Simulation summary

r2SCAN+rVV10 shifted to the HSE06 gap run on CuLaSrSe3 (#11) finished: computed optical absorption onset relative to E_g = 0.84 eV, optical absorption edge at 10 μm⁻¹ (direct transitions only) = 3.14 eV, α_dir(589 nm) = 0.41 per μm, theoretical maximum power conversion efficiency of a 0.5 μm thick solar cell from direct absorption = 12.5 %
r2SCAN+rVV10 run on AmAgBaSe3 (#63) finished: Ag 4d PDOS at E_F (states/eV/Ag atom) = 0.074, Ba 5d PDOS at E_F (states/eV/Ba atom) = 0.087, Am 6d PDOS at E_F (states/eV/Am atom) = 0.061, Am 5f PDOS at E_F (states/eV/Am atom) = 2.13, Se 4p PDOS at E_F (states/eV/Se atom) = 0.28
r2SCAN+rVV10 run on cubic C(111) on top of SrMg2Bi2(10-11) finished: closest atomic contact across the interface = 2.28 angstrom
hybrid DFT (HSE06) run on cubic BaTiO3 (Pm-3m) finished: E_f = -3.2 eV per atom [experiment: BaTiO3 (α): formation enthalpy -1651.8 kJ/mol, or -3.424 eV/atom (298 K)]
DFT (r2SCAN) run on BaSi2P2 (P42mc) finished: formation energy relative to the convex hull = 0.0 meV atom⁻¹, E_coh per atom = 4.34 eV per atom, volumetric mass density = 3.61 g/cc
DFT (r2SCAN) run on Ca3Al3N5 (P-1) finished: shear modulus = 64.6 GPa, Young modulus = 165 GPa, transverse contraction ratio = 0.28, volumetric mass density = 3.10 g/cc, modulus of hydrostatic compression = 120 GPa, universal anisotropy factor A_U = 1.3
DFT (r2SCAN) run on Li2CeP2 (P-3m1) finished: volumetric mass density = 3.61 g/cc, decomposition energy (negative if stable) = 10 meV atom⁻¹, E_coh per atom = 3.93 eV per atom [experiment: density 3.45 g/cm³ (hexagonal, X-ray density, X-ray diffraction)]
DFT (r2SCAN) run on Ba3SrMg8 (R3m) finished: spectral width of the hyperbolic regime = 0.00 eV, average interband dielectric loss factor ε″ over the 800–2500 nm band = 41
DFT (r2SCAN) run on HfV2 (I41/amd) finished: maximum on-site magnetic moment = 1.07 μB, magnetisation μ_0M = 0.00 T, absolute spin polarisation at the Fermi level = 0.00 %, FM stabilisation energy against the most favourable competing order = -21 meV per magnetic atom
DFT (PBEsol) run on Pd12ZrSc3 (#123), Ti substituting for Sc (TiSc) (site 2 of 2), 1 out of 6 finished: substitutional energy = 0.6 eV
r2SCAN+rVV10 run on InSb4Te7 (#164) finished: unscreened intraband plasma energy = 1.46 eV, smallest principal value of unscreened ħω_p = 0.89 eV, lowest plasmon energy ħω_pl = 16.09 eV, interband threshold energy E_ib = 0.33 eV, solar absorptance of an opaque sample = 35 %, visible light transmittance of a 10 nm film = 9 %
r2SCAN shifted to the HSE06 gap run on RbBi2(SeO3)F5 (P21/c) finished: optical absorption edge at 1 μm⁻¹ (direct transitions only) = 4.90 eV, computed optical absorption onset relative to E_g = 0.10 eV, optical absorption edge at 10 μm⁻¹ (direct transitions only) = 5.36 eV, α_dir(589 nm) = 0.00 per μm, theoretical maximum power conversion efficiency of a 0.5 μm thick solar cell from direct absorption = 0.0 %
r2SCAN+rVV10 with HSE06 band edges run on 2H-SnS2 (#164), F substituting for S (FS), defect formation energy minimized over growth conditions (remark: further charges may be stable) finished: defect formation energy E^f for a mid-gap Fermi level = 0.17 eV
r2SCAN+rVV10 shifted to the HSE06 gap run on BaSeS (#66) finished: high-frequency dielectric constant = 8.42, optical birefringence (λ → ∞) = 1.717, birefringence at a wavelength of 589 nm = 5.140, optical absorption edge at 1 μm⁻¹ (direct transitions only) = 2.05 eV, computed optical absorption onset relative to E_g = 0.49 eV, optical absorption edge at 10 μm⁻¹ (direct transitions only) = 2.09 eV
HSE06 with spin–orbit coupling run on AgAlO2 (Pna21), holes finished: Seebeck coefficient S at T = 900 K and doping concentration 1e+18 cm⁻³ = 848 uV/K, Seebeck coefficient S at T = 900 K and doping concentration 1e+19 cm⁻³ = 649 uV/K, Seebeck coefficient S at T = 900 K and doping concentration 1e+20 cm⁻³ = 451 uV/K, Seebeck coefficient S at T = 900 K and doping concentration 1e+21 cm⁻³ = 257 uV/K
hybrid DFT (HSE06) run on amorphous Ga2O3, Nb substituting for Ga (NbGa), arithmetic mean over sites (remark: this method failed its lab check; a learned potential made the glass) finished: transition level ε(+/2+) measured from the VBM = 3.33 eV, transition level ε(+/2+) measured down from the CBM = 0.41 eV, transition level ε(0/2+) measured from the VBM = 3.53 eV, transition level ε(0/2+) measured down from the CBM = 0.23 eV